Crystal, Symmetry, Theory, Remark, Result
BaSiP2, C2/c, r2SCAN, -, unit cell volume (64 atoms) 1589 Å³
PtCu, P4/mmm, EAM (force field), -, cell volume V (Z = 3) 79.92 Å³
tetragonal YOF, P4/nmm, r2SCAN, -, unit-cell volume 80.10 Å³; number of atoms in the cell 6
Y8Ni3SnF32, C2/m, r2SCAN+U, -, cell volume 1239 Å³; number of formula units Z 2
GaAu2Ge3As, Pmma, r2SCAN, -, unit cell volume 604.0 Å³; number of atoms in the cell 28
Cr2ZnO4, Fd-3m, r2SCAN, -, unit cell volume 575.1 Å³; number of formula units Z 8
Ga2Se3, P6_1, r2SCAN, -, unit cell volume 760.0 Å³; number of formula units Z 6; volume per atom 25.33 Å³
NiTi2, P-3m1, RPBE, -, conventional cell volume (Z = 1) 46.40 Å³; volume per atom 15.47 Å³
V2Ba2Se5, P-1, r2SCAN, -, unit-cell volume 533.2 Å³; number of atoms in the cell 18; volume per atom 29.62 Å³
FeNiO2F, Pnma, r2SCAN+rVV10, -, unit-cell volume 207.8 Å³; number of formula units Z 4
Bi3AsO6, P-1, r2SCAN, -, unit cell volume (Z = 2) 330.2 Å³; volume per atom 16.51 Å³
MnLi2OS, Pmma, r2SCAN, -, cell volume V 122.0 Å³; number of formula units Z 2
Hg2Cd5S6Cl2, Imm2, r2SCAN+rVV10, -, conventional cell volume (Z = 2) 780.3 Å³
CsLuCl2Br2, R3m, PBEsol, -, "unit cell volume (hexagonal axes, 18 atoms) 582.7 Å³"
Ga4Fe, Im-3m, PBE, doubtful, unit cell volume 175.2 Å³; number of atoms in the cell 10; volume per atom 17.52 Å³
Ge2Si3, R3m, GFN1-xTB (tight binding), -, "unit-cell volume (hexagonal axes, 30 atoms) 684.7 Å³"